Formula  Symmetry  Method  Result
AlMg3Rh4Y16  #160  DFT-r2SCAN  shortest Y–Rh bond length 2.81 angstrom; Mg–Mg nearest-neighbor distance 3.03 angstrom; shortest Mg–Al bond length 3.06 angstrom; shortest Y–Al bond length 3.23 angstrom; shortest Y–Mg bond length 3.35 angstrom
GaIPo  #58  r²SCAN+rVV10  shortest Ga–I bond length 2.57 angstrom; shortest Ga–Po bond length 2.73 angstrom